Calculated properties

crystal & space group & case & method & minimum surface energy among terminations of the (110) plane [J m⁻²] \\
\hline
tetragonal Nb6AuIn & P4/mmm & face: (1 1 0) & DFT (r2SCAN) & 1.32 \\